Simulation summary

According to PBE0, Y_{Zr}-La_{Hf} in hafnium zirconate (Pc) (ordered mixed crystal) (remark: the host may rearrange around La_Hf–Y_Zr(+2); the host may rearrange around La_Hf(+1); the host may rearrange around Y_Zr(+1)) has a binding energy (positive if they attract) (La_Hf(+1) + Y_Zr(+1) → La_Hf–Y_Zr(+2)) of 0.71 eV.